Simulation summary

SrGaO(BO₃) [Pbam, orthorhombic]
functional: r²SCAN
largest Pockels coefficient: 0.00 pm/V
largest n3r: 0.00 pm/V
largest n3r over the permittivity along the field: 0.00 pm/V

MgGa₂S₄ [I-4, tetragonal]
functional: r²SCAN
largest Pockels coefficient: 2.40 pm/V
largest n3r: 25.5 pm/V
largest n3r over the permittivity along the field: 3.34 pm/V